- Am2 Cl8 Rb1 in C2/m: r2SCAN+rVV10 distance to the convex hull 11 meV/atom, cohesive energy per atom 3.70 eV per atom, total density of states (TDOS) at E_F 0.62 per eV per atom, Sommerfeld constant without mass enhancement 16.2 mJ/(mol K²), crystallographic density D_x 5.04 g/cm^3, formation energy with SOC -2.238 eV per atom
- Al6 Fe5 Ru1 in P2/m: DFT-r2SCAN distance to the convex hull 81 meV/atom, cohesive energy per atom 4.55 eV per atom, total density of states (TDOS) at E_F 0.36 per eV per atom, Sommerfeld constant without mass enhancement 10.1 mJ/(mol K²), crystallographic density D_x 6.02 g/cm^3
- Pd2 Y3 in P4/mbm: DFT-r2SCAN distance to the convex hull 23 meV/atom, cohesive energy per atom 4.83 eV per atom, total density of states (TDOS) at E_F 0.68 per eV per atom, Sommerfeld constant without mass enhancement 8.00 mJ/(mol K²), crystallographic density D_x 6.61 g/cm^3
- Ga2 Ge1 Zr5 in I4/mcm: DFT-r2SCAN distance to the convex hull 52 meV/atom, cohesive energy per atom 5.39 eV per atom, total density of states (TDOS) at E_F 0.68 per eV per atom, Sommerfeld constant without mass enhancement 12.80 mJ/(mol K²), crystallographic density D_x 6.86 g/cm^3
- Ba1 Ca1 Ni1 in P2_1/m: r2SCAN+rVV10 distance to the convex hull 67 meV/atom, cohesive energy per atom 3.11 eV per atom, total density of states (TDOS) at E_F 0.57 per eV per atom, Sommerfeld constant without mass enhancement 4.02 mJ/(mol K²), crystallographic density D_x 3.79 g/cm^3
- Mo1 Ta6 W5 in Immm: DFT-r2SCAN distance to the convex hull 10 meV/atom, cohesive energy per atom 7.88 eV per atom, total density of states (TDOS) at E_F 0.75 per eV per atom, Sommerfeld constant without mass enhancement 21.4 mJ/(mol K²), crystallographic density D_x 17.35 g/cm^3, formation energy with SOC -0.114 eV per atom
- LuMn6Sn6 in P6/mmm: DFT-r2SCAN distance to the convex hull 1 meV/atom, cohesive energy per atom 3.49 eV per atom, total density of states (TDOS) at E_F 0.51 per eV per atom, Sommerfeld constant without mass enhancement 15.7 mJ/(mol K²), crystallographic density D_x 8.17 g/cm^3, formation energy with SOC -0.163 eV per atom
- Pd2 S4 Tl2 U1 in C2/m: DFT-r2SCAN distance to the convex hull 55 meV/atom, cohesive energy per atom 4.17 eV per atom, total density of states (TDOS) at E_F 0.20 per eV per atom, Sommerfeld constant without mass enhancement 4.23 mJ/(mol K²), crystallographic density D_x 7.80 g/cm^3, formation energy with SOC -0.848 eV per atom
- Au5 Mg4 Pd1 in C2/m: DFT-r2SCAN distance to the convex hull 30 meV/atom, cohesive energy per atom 3.36 eV per atom, total density of states (TDOS) at E_F 0.29 per eV per atom, Sommerfeld constant without mass enhancement 6.9 mJ/(mol K²), crystallographic density D_x 11.58 g/cm^3, formation energy with SOC -0.558 eV per atom
- Mo2 N1 in Pmm2: DFT-r2SCAN distance to the convex hull 38 meV/atom, cohesive energy per atom 5.68 eV per atom, total density of states (TDOS) at E_F 0.43 per eV per atom, Sommerfeld constant without mass enhancement 3.03 mJ/(mol K²), crystallographic density D_x 9.52 g/cm^3 [experiment: Mo2 N1 (phase not stated): density = 9.46 g/cm³]
- Ge1 Nb2 Ni3 in P6_3/mmc: DFT-r2SCAN distance to the convex hull 26 meV/atom, cohesive energy per atom 5.50 eV per atom, total density of states (TDOS) at E_F 0.52 per eV per atom, Sommerfeld constant without mass enhancement 7.32 mJ/(mol K²), crystallographic density D_x 9.04 g/cm^3
- Mg1 Ni1 Zn4 in Pmma: DFT-r2SCAN distance to the convex hull 94 meV/atom, cohesive energy per atom 2.16 eV per atom, total density of states (TDOS) at E_F 0.34 per eV per atom, Sommerfeld constant without mass enhancement 4.86 mJ/(mol K²), crystallographic density D_x 6.68 g/cm^3
- Au11 Ba1 Si1 in C2/m: DFT-r2SCAN distance to the convex hull 45 meV/atom, cohesive energy per atom 3.62 eV per atom, total density of states (TDOS) at E_F 0.25 per eV per atom, Sommerfeld constant without mass enhancement 7.7 mJ/(mol K²), crystallographic density D_x 15.27 g/cm^3, formation energy with SOC -0.208 eV per atom
- P1 Sb2 Te1 Y4 in P2/m: r2SCAN+rVV10 distance to the convex hull 63 meV/atom, cohesive energy per atom 5.19 eV per atom, total density of states (TDOS) at E_F 0.24 per eV per atom, Sommerfeld constant without mass enhancement 4.40 mJ/(mol K²), crystallographic density D_x 5.70 g/cm^3, formation energy with SOC -1.564 eV per atom
- Fe1 Ga5 in I4/mcm: DFT-r2SCAN distance to the convex hull 57 meV/atom, cohesive energy per atom 3.15 eV per atom, total density of states (TDOS) at E_F 0.34 per eV per atom, Sommerfeld constant without mass enhancement 4.86 mJ/(mol K²), crystallographic density D_x 7.00 g/cm^3
- Ag1 Fe1 Zr2 in P4/mmm: DFT-r2SCAN distance to the convex hull 95 meV/atom, cohesive energy per atom 4.78 eV per atom, total density of states (TDOS) at E_F 0.84 per eV per atom, Sommerfeld constant without mass enhancement 7.96 mJ/(mol K²), crystallographic density D_x 7.79 g/cm^3
- Ti3Pt2Zn2 in Cmmm: DFT-r2SCAN distance to the convex hull 64 meV/atom, cohesive energy per atom 4.71 eV per atom, total density of states (TDOS) at E_F 0.48 per eV per atom, Sommerfeld constant without mass enhancement 7.98 mJ/(mol K²), crystallographic density D_x 10.44 g/cm^3, formation energy with SOC -0.657 eV per atom
- Ir1 Rh1 Sc1 Sn1 in I-4m2: DFT-r2SCAN distance to the convex hull 0.0 meV/atom, cohesive energy per atom 5.82 eV per atom, total density of states (TDOS) at E_F 0.23 per eV per atom, Sommerfeld constant without mass enhancement 2.16 mJ/(mol K²), crystallographic density D_x 11.56 g/cm^3, formation energy with SOC -0.838 eV per atom
- Zr3TaSe8 in R-3m: r2SCAN+rVV10 distance to the convex hull 37 meV/atom, cohesive energy per atom 5.37 eV per atom, total density of states (TDOS) at E_F 0.34 per eV per atom, Sommerfeld constant without mass enhancement 9.7 mJ/(mol K²), crystallographic density D_x 5.98 g/cm^3, formation energy with SOC -1.374 eV per atom
- Al1 Zn5 in Amm2: DFT-r2SCAN distance to the convex hull 43 meV/atom, cohesive energy per atom 1.78 eV per atom, total density of states (TDOS) at E_F 0.26 per eV per atom, Sommerfeld constant without mass enhancement 3.66 mJ/(mol K²), crystallographic density D_x 6.56 g/cm^3
- La3 Mg1 in I4/mmm: DFT-r2SCAN distance to the convex hull 34 meV/atom, cohesive energy per atom 3.42 eV per atom, total density of states (TDOS) at E_F 1.18 per eV per atom, Sommerfeld constant without mass enhancement 11.12 mJ/(mol K²), crystallographic density D_x 5.47 g/cm^3
- Au1 Pd1 Ta3 in I4mm: DFT-r2SCAN distance to the convex hull 0.0 meV/atom, cohesive energy per atom 6.53 eV per atom, total density of states (TDOS) at E_F 0.54 per eV per atom, Sommerfeld constant without mass enhancement 6.40 mJ/(mol K²), crystallographic density D_x 16.42 g/cm^3, formation energy with SOC -0.267 eV per atom
- Ba2Rh2SnSi in P4mm: r2SCAN+rVV10 distance to the convex hull 78 meV/atom, cohesive energy per atom 4.79 eV per atom, total density of states (TDOS) at E_F 0.39 per eV per atom, Sommerfeld constant without mass enhancement 5.58 mJ/(mol K²), crystallographic density D_x 5.89 g/cm^3, formation energy with SOC -0.726 eV per atom
- S1 Sb1 Y3 in Cmcm: r2SCAN+rVV10 distance to the convex hull 0.0 meV/atom, cohesive energy per atom 5.31 eV per atom, total density of states (TDOS) at E_F 0.52 per eV per atom, Sommerfeld constant without mass enhancement 6.10 mJ/(mol K²), crystallographic density D_x 5.46 g/cm^3, formation energy with SOC -1.530 eV per atom